According to B3LYP, EuPd2Si2 (I4/mmm, no. 139) (remark: in its own antiferromagnetic order) has a net magnetization of 0.00 μ_B/atom.
At the DFT-r2SCAN level, Li2CdUS4 (P2/m, no. 10) shows a net magnetization of 0.25 μ_B/atom.
At the SCAN level, KMnVF6 (P312, no. 149) (-3% biaxial strain in the (0001) plane) shows a net magnetization of 0.78 μ_B/atom.
According to r2SCAN+rVV10, Fe2PdS4 (Cm, no. 8) has a net magnetization of 0.10 μ_B/atom.
At the DFT-PBEsol level, Mn3Pt2 (P4/mmm, no. 123) (+2% uniaxial strain along [100]) (remark: not the ground state; doubtful) shows a net magnetization of 1.81 μ_B/atom.
At the DFT-r2SCAN level, TiCrCo10 (P1) (remark: doubtful) shows a net magnetization of 1.34 μ_B/atom.
According to DFT-HSE06, the (010) MgMnBi2S4Br2 surface (C2/m, no. 12) (7.8 Å film) (remark: not the ground state) has a net magnetization of 0.50 μ_B/atom.
According to r2SCAN+rVV10, PdSn4Te4 (P-43m, no. 215) has a net magnetization of 0.00 μ_B/atom.
According to DFT-r2SCAN, Eu3Cu2Se4 (P-3m1, no. 164) (remark: the magnetic order is undecided) has a net magnetization of 2.33 μ_B/atom.
At the DFT-r2SCAN level, K4LiInSn3 (Cc, no. 9) shows a net magnetization of 0.00 μ_B/atom.
At the DFT-HSE06 level, UNi2P2 (I4/mmm, no. 139) (+2.25% uniaxial strain along [110]) shows a net magnetization of 0.48 μ_B/atom.
At the rVV10 level, SrMn2As2 (P-3m1, no. 164) (remark: in its own antiferromagnetic order) shows a net magnetization of 0.00 μ_B/atom.